First-principles data

Formula, Space group, Case, Theory, Remark, Result
α-quartz SiO2, "P3_221, No. 154", N_O–H_i complex, DFT-HSE06, -, transition level ε(0/1+) measured from the VBM 1.19 eV; transition level ε(0/1+) measured down from the CBM 6.59 eV
Sr6Cr2RuO12(001) surface, "C2/m, No. 12", "top layer 3 O, then 3 Sr", DFT-r2SCAN, -, "shift of the outer O atoms toward the vacuum, relative to the slab midplane -0.03 Å"
La3Cu8Zn, "P3m1, No. 156", -, DFT-r2SCAN, -, R(450 nm) 55 %; R(550 nm) 61 %; R(633 nm) 64 %; R(650 nm) 64 %
Mn6ZnSn, "Pm, No. 6", -, DFT-PBEsol, -, electronic density of states near the Fermi level (within about 0.2 eV) 1.095 states/eV per atom; spin polarization near the Fermi level -9.83 %; largest atomic spin magnetic moment 2.304 μ_B
Ba(OH)Br·2H2O, P4/nmm, -, GW (G0W0 from r2SCAN), -, calculated electronic band gap 8.0 eV
Pt7Ga2Sn, I4/mmm, -, DFT-r2SCAN, -, plasma energy 3.43 eV; rms electron group velocity at EF 5.37 ×10⁵ m/s; interconnect figure of merit ρλ 24.7 ×10⁻¹⁶ Ω m²; lowest free-carrier plasma energy 2.74 eV; largest principal value of ωp 3.73 eV; ρ × λ (best axis) 21.1 ×10⁻¹⁶ Ω m²
AcTh2NbO8, I-42m, -, DFT-r2SCAN, -, shear modulus 40 GPa; Young's modulus of elasticity 107 GPa
largely disordered AlSc on amorphous Al2O3 with 4.5 O/nm² between them, -, -, r2SCAN with HSE06 band edges, a learned potential made the glass; doubtful, hole Schottky barrier 5.314 eV